Calculated properties

At the HSE level, the (010) face of ZnSnAsSb (Cc) (film 12.9 angstroms in thickness) shows a surface electron affinity (EA) of 4.28 eV.
At the r²SCAN level, Mn5Si3-type Y₅Si₃ (for T = 600 K) shows a frequency ω at which the normalized cumulative κ_L reaches 50% of 48 cm-1 and a frequency ω at which the normalized cumulative κ_L reaches 90% of 123 cm-1.
At the r²SCAN level, the (011̄2) face of Ti₄SnS₈ (R3̄m) (top layer 2 S, then Ti₂Sn) shows an electron work function of 4.58 eV.
According to PET-MAD, harmonic, on a structure that the potential relaxed and DFT didn't, BiTeS₄ (C2) has a lowest Γ-point optical phonon frequency from a machine-learned potential (negative if imaginary) of 25 cm-1, a maximum phonon frequency at Γ from a machine-learned interatomic potential (no NAC) of 463 cm-1, a lowest phonon frequency at cell-doubling wavevectors from a machine-learning potential (negative if imaginary) of 7 cm-1 and a maximum phonon frequency (machine-learning potential) of 468 cm-1.
According to r²SCAN, Ti₄NbRh₅ (P4/mmm) has an electronic density of states at the Fermi level N(E_F) of 0.66 per eV per atom.
At the r2SCAN+rVV10 level, SrYAgSe3 (P21/m) (at 300 K) shows a median phonon MFP for thermal transport of 21 nm, a κ-weighted median phonon speed of 1.9 km/s and a median lifetime of heat-carrying phonons of 11 ps.
According to r2SCAN+U, SrCrVO₅ (C2/c) has a calculated direct band gap of 1.14 eV.
According to HSE, Fe₂VO₅ (C2/c) has a net spin moment of 0.00 μ_B/atom.
According to HSE, AlTi₂V₂N₃ (P6₃/mmc) has a calculated VBM–CBM gap of 0.00 eV.
According to r2SCAN+rVV10, TlCuAsSe₃ (P2₁/m) has a bare intraband plasma frequency ħω_p of 2.07 eV, a lowest principal unscreened plasma frequency of 1.01 eV, a lowest-energy plasmon of 15.65 eV, a solar absorptance at zero transmittance of 58 %, a visible transmittance T_vis at a film thickness of 10 nm of 24 % and a hyperbolic bandwidth of 0.00 eV.
According to r²SCAN, EuPS3 (P21/c) (at 600 K) has an a-axis lattice thermal conductivity of a single 100 nm grain of 0.60 W/(m·K), a phonon thermal conductivity in the b direction inside one 100 nm grain of 0.68 W/(m·K) and an intragrain lattice thermal conductivity along c for a grain size of 100 nm of 0.73 W/(m·K).
At the r2SCAN+D3(BJ)-ATM level, CaS2 (C2/c) (remark: doubtful) shows a m_e* of 0.32 m_0.
According to r²SCAN, ordered Hf₀.₅Zr₂.₅Si₂ (P4/m) has an absorptive part of the interband relative permittivity at 3 eV of 14 and an absorptive part of the interband relative permittivity at 5 eV of 11.
At the r²SCAN level, Ca₂Rh₃Zn (R3̄m) shows a near-Fermi-level density of states (DOS, window half-width ≈ 0.2 eV) of 0.760 states/eV per atom.
At the r²SCAN level, YMg4In2 (P42/mnm) shows a Bader partial charge averaged over Y sites of 1.56 e, a Bader partial charge averaged over Mg sites of 1.15 e and a Bader partial charge averaged over In sites of -3.08 e.
At the r²SCAN level, a configurationally random alloy of Ni₃Si₀.₇₅Ga₀.₂₅ (Pm3̄m) shows an average magnitude of the local Ni spin moment (atomic spheres) of 0.16 μ_B.